KHgAsO4 (Fdd2) by r2SCAN -> crystal density 5.91 g/cm3, E_hull (compound itself excluded from the hull) -1 meV/atom, E_coh per atom 3.54 eV per atom
Cs2Lu2Sn3O10 (No. 12) by r2SCAN -> crystal density 5.69 g/cm3, E_coh per atom 5.22 eV per atom